DFT results

Compound  Symmetry  System  Theory  Result  expt.
ScCuGa2  Cmcm  -  DFT-r2SCAN  reflectance trough wavelength 440 nm; reflectance at the dip minimum 49 %  -
LaYCu₂O₄  #164  -  SevenNet-l3i5 (machine-learned potential)  E_f -2.33 eV atom⁻¹  -
La3Pt3Bi4  I-43d  (211) surface, ending in La over Bi  r2SCAN+rVV10  workfunction 3.78 eV  -
Sc₂Cu₂Si₃  #63  -  DFT-r2SCAN  K_0 125 GPa  -
(010) Pb₂SeTe surface  #12  11.1 Å thin film  DFT-PBEsol  surface ionization energy 4.55 eV  -
Zr₂Pd₂In  #127  -  DFT-r2SCAN  mean imaginary dielectric constant ε₂ due to interband transitions at wavelengths of 800 to 2500 nm 34  -
EuIr4In2Ge4  I-42m  -  PBEsol+U  highest longitudinal piezoelectric constant e 0.26 C/m2; maximum longitudinal piezoelectric strain coefficient 1.3 pC/N; largest shear piezoelectric strain coefficient 3.5 pC/N; hydrostatic piezoelectric strain coefficient (magnitude) 0.0 pC/N; largest longitudinal open-circuit electric field per unit uniaxial stress 3.9 mV m/N; maximum thickness-mode electromechanical coupling coefficient k_t² 0.1 %  -
tetragonal perovskite cesium lead iodide dibromide  #127  -  r2SCAN+rVV10  occupied I 5p band center relative to the valence band maximum -1.91 eV; 4p-projected electron count per Br site in the occupied bands 5.5; occupied Br 4p band center relative to the valence band maximum -2.19 eV  -
Ba₂MgO₃  #15  -  WC  calculated bandgap energy 3.62 eV  -
SrCa₄Se₅  #12  -  r2SCAN+rVV10  E_hull 9 meV per atom; cohesive energy of the solid 4.77 eV atom⁻¹; crystallographic density D_x 4.00 g/cm^3  -
La3Y3Zn3Mg2Al  Imm2  -  DFT-r2SCAN  lowest zone-center optical phonon frequency (negative if imaginary) 44.49 cm-1  -
Y4Bi2S9  P-3c1  -  r2SCAN+rVV10  mean atoms-in-molecules (AIM) basin volume for Y 14.8 Å³; mean atoms-in-molecules (AIM) basin volume for Bi 22.2 Å³; mean atoms-in-molecules (AIM) basin volume for S 31.4 Å³  -
Pr2Zn6Ge3  P-62m  neutral Pr vacancy, Pr-rich  DFT-r2SCAN  unrelaxed defect formation energy 3.56 eV  -
CdS  R3m  -  r2SCAN+rVV10 shifted to the HSE06 gap  long-wavelength refractive index 2.29; electronic dielectric constant 5.25; real refractive index (589 nm) 2.51; long-wavelength birefringence 0.002; birefringence Δn at 589 nm 0.002; direct absorption onset at α = 1 μm⁻¹ 2.19 eV  CdS (P63mc): electronic permittivity 5.24, size of the birefringence 0.014 (single crystal, at 550 nm); CdS (wurtzite, P63mc): refractive index 2.506 (at 589 nm, 293 K)
Cs12Pb12B12Se37  P1  -  r2SCAN+rVV10  total magnetic moment per atom 0.00 μ_B/atom  -
CsLi₂BS₃  #62  -  r2SCAN shifted to the HSE06 gap  long-wavelength refractive index 1.91; electronic dielectric constant 3.64; real refractive index (589 nm) 1.96; long-wavelength birefringence 0.114; birefringence Δn at 589 nm 0.134; Abbe number V_d 22  -
InTa₀.₅Nb₀.₅O₄  #13  random-alloy phase  DFT-r2SCAN  E_f -2.57 eV atom⁻¹  -
Ce₃Mn₂P₂N₃  #139  -  DFT-r2SCAN  E_f -1.33 eV atom⁻¹  -
VSe2F5  P-1  -  r2SCAN+U+rVV10  average net Bader charge per V atom 2.44 e; average net Bader charge per Se atom 0.43 e; average net Bader charge per F atom -0.66 e  -
FeSe₂ (iron diselenide)  #205  -  r2SCAN+rVV10  total magnetic moment per atom 0.00 μ_B/atom  -
AgFe(SO₄)₂  #12  -  r2SCAN+U  E_hull 1 meV per atom; crystallographic density D_x 3.86 g/cm^3  -
Mg₃PuN₄  #13  -  DFT-r2SCAN  E_hull 43 meV per atom; cohesive energy of the solid 4.48 eV atom⁻¹; crystallographic density D_x 6.83 g/cm^3; DFT+SOC formation energy -1.100 eV atom⁻¹  -
AgAlSe2  P42/m  holes  r2SCAN+SOC  900 K Seebeck coefficient when doped to 1e+18 carriers per cubic centimeter 681 uV/K; 900 K Seebeck coefficient when doped to 1e+19 carriers per cubic centimeter 483 uV/K; 900 K Seebeck coefficient when doped to 1e+20 carriers per cubic centimeter 289 uV/K; 900 K Seebeck coefficient when doped to 1e+21 carriers per cubic centimeter 124 uV/K  -
Hf₂CSb  #194  -  DFT-r2SCAN  lowest zone-center optical phonon frequency (negative if imaginary) 58.86 cm-1  -